DFT results

Compound  Space group  System  Method  Median heat-carrier MFP [nm]  κ-weighted median phonon speed [km/s]  Median lifetime of heat-carrying phonons [ps]
orthorhombic TlMnCl3 (thallium manganese chloride)  Pnma  at T = 300 K  r²SCAN+U+rVV10  14  1.4  11
orthorhombic Rb2CuTaS4 (rubidium copper tantalum sulfide)  Fddd  at T = 300 K  r²SCAN+rVV10  10  1.6  6.3